Calculated properties

At the a fit to the RPA's screening (on r2SCAN's bands) level, CdZn4O5 [I-4m2] shows an inverse screening length of 1.35 Å⁻¹.
According to a fit to the RPA's screening (on r2SCAN's bands), zinc-blende CuI has an inverse screening length of 1.24 Å⁻¹.
According to a fit to the RPA's screening (on r2SCAN's bands), HgCdTe2 [R3m] has an inverse screening length of 1.12 Å⁻¹.
According to a fit to the RPA's screening (on r2SCAN's bands), Ga4As3P [P-43m] has an inverse screening length of 1.20 Å⁻¹.